{"formula": "LaFeAl₅", "sg": "P4/mmm", "xc": "r2SCAN", "width of the photon-energy range with hyperbolic dispersion [eV]": 0.00, "average interband ε₂ between 800 and 2500 nm": 40}
{"formula": "NbMoCu2Al4", "sg": "P-4m2", "xc": "r2SCAN", "cell length a [Å]": 3.671, "lattice parameter c [Å]": 8.657, "density [g cm⁻³]": 6.032, "average nearest-neighbor distance [Å]": 2.596}
{"formula": "C₁₃H₁₈BrNO₂", "sg": "P2₁", "xc": "r²SCAN+rVV10", "N 2p electron count per atom (filled states)": 3.6, "occupied N 2p band centre relative to the VBM [eV]": -7.45, "Br 4p electron count per atom (filled states)": 5.7, "occupied Br 4p band centre relative to the VBM [eV]": -0.58}
{"formula": "Li₃Cu₂HP₄O₁₄", "sg": "P1̄", "xc": "r²SCAN+U", "average Bader volume of Li [Å^3]": 3.2, "average Bader volume of Cu [Å^3]": 10.9, "average Bader volume of H [Å^3]": 1.0, "average Bader volume of P [Å^3]": 2.8, "average Bader volume of O [Å^3]": 15.8}
{"formula": "MgAg₂MnO₄", "sg": "P2/m", "case": "-0.75% biaxial strain in the (001) plane", "xc": "HSE06", "magnetization M [μ_B/atom]": 0.4}
{"formula": "NaBaPt₂Pb₄", "sg": "Amm2", "xc": "r2SCAN", "density of states at the Fermi level with spin-orbit coupling [per eV per atom]": 0.36}
{"formula": "Hf₅ZrAlAs₂", "sg": "Amm2", "xc": "OFR2", "remark": "doubtful: it includes the strain energy of another functional's geometry", "formation energy [eV/atom]": -0.7}
{"formula": "La₇Mo₇O₃₀", "sg": "R3̄", "xc": "r²SCAN+U", "thermal pressure coefficient along the a axis at room temperature [MPa/K]": 2.6, "thermal pressure coefficient along the b axis at room temperature [MPa/K]": 2.6, "thermal pressure slope ∂Pth/∂T along c at room temperature [MPa/K]": 3.3}
{"formula": "Au₂ScF₅", "sg": "Immm", "case": "at 6 GPa", "xc": "rev-vdW-DF2", "calculated electronic band gap [eV]": 0.0}
{"formula": "BaPb₅Br₁₂", "sg": "C2/m", "xc": "r²SCAN+rVV10", "formation energy [eV/atom]": -1.2}
{"formula": "CaAu₂", "sg": "Imma", "xc": "r2SCAN", "mean atoms-in-molecules (AIM) charge on Ca [e]": 1.47, "mean atoms-in-molecules (AIM) charge on Au [e]": -0.73}
{"formula": "Mg₃Pd₃Au₂(041) surface", "sg": "Pbam", "xc": "r2SCAN", "surface energy per unit area [J/m^2]": 1.2}
{"formula": "LiVRhTl", "sg": "F-43m", "xc": "PBEsol", "remark": "doubtful", "low-frequency dielectric constant": 60}
{"formula": "BaSrFe₄O₈", "sg": "Cmc2₁", "xc": "r²SCAN+U", "c-axis electron effective mass [m_e]": 16}
{"formula": "InAlN₂", "sg": "P3m1", "xc": "r2SCAN", "electron effective mass m* [m_e]": 0.18}
{"formula": "SrMg8Pd4", "sg": "I4/mmm", "xc": "r2SCAN", "mean atoms-in-molecules (AIM) charge on Sr [e]": 1.26, "mean atoms-in-molecules (AIM) charge on Mg [e]": 1.26, "mean atoms-in-molecules (AIM) charge on Pd [e]": -2.84}